tetragonal TbSF in P4/nmm, #129, nitrogen incorporated on the sulfur sublattice, in the growth that favours it most | r²SCAN with HSE06 band edges | defect formation enthalpy with the Fermi energy at midgap: 2.22 eV
monoclinic CuBeGaSe₃ in Cm, #8, gallium vacancy, in the growth that favours it most | r²SCAN with HSE06 band edges (remark: further charges may be stable) | defect formation enthalpy with the Fermi energy at midgap: 0.33 eV
Ag2CdGeTe2Se2 in C2, F on Te's site, in the growth that favours it most | r²SCAN+rVV10 with HSE06 band edges | defect formation enthalpy with the Fermi energy at midgap: 1.30 eV
cubic ZrOS, hydrogen at an interstitial site, in the growth that favours it most | r²SCAN with HSE06 band edges | defect formation enthalpy with the Fermi energy at midgap: 1.40 eV